Formula	Symmetry	Case	Method	Remark	Result
CdSb2	P43212	-	r²SCAN+rVV10	-	volume 35.3 Å³/atom
YBS3O12	C2/c	Si on B's site	r²SCAN with HSE06 band edges	-	transition level above valence band (+1/-1) 4.18 eV; transition level below conduction band (+1/-1) 3.39 eV
V₃TaNb₂	No. 166	-	DFT (r2SCAN)	-	volume 16.0 Å³/atom
Sr2Au3Ga4Bi	P-4m2	neutral Ga vacancy (site 2 of 3), 30-atom cell	hybrid DFT (HSE06)	-	density of states within about 0.4 eV of the Fermi level 0.359 states/eV per atom
cubic CoAl₂O₄ (100) covered by AlB2-type YSi₂ (101̄0)	-	-	r²SCAN+rVV10	this method failed a lab check: work of separation	work of separation 1.80 J/m²
ordered NbW₁.₅Mo₀.₅	No. 65	-	DFT (r2SCAN)	-	plasma frequency 7.14 eV; rms Fermi velocity 8.58 ×10⁵ m/s; resistivity times mean free path 8.80 ×10⁻¹⁶ Ω m²; lowest plasma frequency 6.78 eV; highest plasma frequency 7.51 eV; resistivity times mean free path along best axis 8.07 ×10⁻¹⁶ Ω m²
o-lithium tetrahydroborate	-	-	DFT (PBE)	-	calculated least direct gap 6.97 eV
V₂Al₂O₇ (001) surface	No. 15	14.5 Å film	hybrid DFT (HSE06)	-	largest spin moment on one atom 0.865 μB
amorphous SiSrON (32.7 at.% Si, 3.6 at.% Sr, 52.8 at.% O and 10.8 at.% N)	-	-	hybrid DFT (HSE06)	a learned potential made the glass	calculated gap with tail states 4.597 eV
KIrO3	Pn-3	-	DFT (r2SCAN)	-	nearest neighbours (Ir–O) 1.93 Å; nearest neighbours (K–O) 2.60 Å
ordered Sc₃In₀.₇₅Al₀.₂₅	No. 123	-	DFT (r2SCAN)	-	bulk modulus 66 GPa
RhSbSe	No. 198	point defect Cl_Se	r²SCAN with HSE06 band edges	further charges may be stable	transition level above valence band (+1/0) 1.14 eV; transition level below conduction band (+1/0) 0.05 eV